Computed values

Ni4RhAl5 (P4/mmm) by r2SCAN meta-GGA → unit cell volume (Z = 1) 120.5 Å³
SiSe2 (C2) by PBE+D3 → conventional cell volume 743.5 Å³, number of atoms in the cell 24
Al₄N₃Sb (Cm) by r2SCAN+D3(BJ) → unit cell volume (16 atoms) 233.6 Å³
CuMgBaAs₂ (I4̄m2) by DFT (PBEsol) → cell volume (Z = 2) 222.3 Å³